DFT results

Formula & Symmetry & Case & Theory & Remark & Result \\
\hline
Pd₅Zn₅Sb (palladium zinc antimonide) & P3m1 & - & r2SCAN+rVV10 & - & average volume per atom 15 A^3/atom \\
CdTiO3 & Pnma & - & mBJ & doubtful & conduction-band effective mass 1.11 m0 \\
Ag₃TaSe₂S₂ & Cmm2 & holes in the valence band & r2SCAN + SOC & - & highest power factor normalised by the relaxation time at 300 K 15 ×10¹⁰ W/(m K² s); highest power factor normalised by the relaxation time at 600 K 38 ×10¹⁰ W/(m K² s); highest power factor normalised by the relaxation time at 900 K 55 ×10¹⁰ W/(m K² s) \\
LiCu2F5 & Cmcm & - & r2SCAN+U & - & abs(CQ) for Cu 125 MHz; highest-frequency Cu NQR line 66.2 MHz \\
CaMn₆GaGe₅ (calcium manganese gallium germanide) & P6̄m2 & - & r2SCAN meta-GGA & - & maximum on-site magnetic moment 3.41 μB; net magnetization 0.00 T; magnitude of the spin polarisation of the Fermi-level density of states 0.00 %; energy change from FM to the most stable non-FM ordering -66 meV per magnetic atom \\
Fe₃Al₂B₂ (iron aluminum boride) & Cmmm & - & r2SCAN meta-GGA & - & mean force-constant self-term for Fe 207 N/m; mean force-constant self-term for Al 148 N/m; mean force-constant self-term for B 258 N/m \\
scandium sesquioxide (Sc₂O₃) & R3̄c & - & r2SCAN meta-GGA & - & conduction-band effective mass 2.10 m0 \\
vanadium(IV) selenide (VSe₂) & R3̄m & - & r2SCAN + SOC & - & m_orb(V) for M ∥ c -0.029 μB; V orbital magnetic moment (spin quantization axis along a) -0.023 μB \\
In3GaSe3S & R3m & +1.2% shear strain between [11-20] and [0001] & vdW-DF2 & - & calculated electronic band gap 0.3 eV \\
Ce2MnO2S2 & C2/m & - & r2SCAN shifted to the HSE06 gap & - & RI (long-wavelength limit) 2.27; electronic part of the relative permittivity (εel) 5.13; RI at 589 nm 2.35; birefringence in the long-wavelength limit 0.050; optical birefringence at 589 nm 0.031; constringence 18 \\
Nb₃V₃Ru₂ intermetallic & C2/m & periodic 2/2 multilayer & r2SCAN meta-GGA & - & ΔHf -0.2 eV/atom \\
V₆N (vanadium nitride) & P3̄1m & - & r2SCAN meta-GGA & - & density of states within about 0.2 eV of the Fermi energy 1.238 states/eV per atom \\